First-principles data

Crystal & Space group & System & Functional & Longest distance from S to its first shell of neighbours [Å] & Change in volume [%] \\
\hline
triclinic tungsten sulfide tetrachloride (WSCl4) & P-1 & at 1 GPa & r2SCAN+D3(BJ) & 2.081 & -6.819 \\